With r2SCAN and HSE06, we obtain for AgF$_5$Ru [C2/c, no. 15] a static ε$_r$ of 5.1.

Calculations on Al$_2$Ga$_3$InN$_6$ [C222, no. 21] ((001) in-plane biaxial strain of -3%) with r²SCAN yield a static ε$_r$ of 9.4.

With r2SCAN and HSE06, we obtain for BaCuO2(O2) [P-1] a static ε$_r$ of 9.1.

Calculations on rubidium vanadyl phosphate (RbVO(PO$_4$)) [P2$_1$2$_1$2$_1$, no. 19] with r2SCAN+U and HSE06 yield a static ε$_r$ of 5.4.

Calculations on CaHfTeO6 [P-31c] with r²SCAN yield a static ε$_r$ of 11.1.

With GGA-PBEsol, we obtain for As$_2$Ga$_5$P$_3$ [C2, no. 5] (remark: doubtful) a static ε$_r$ of 13.7.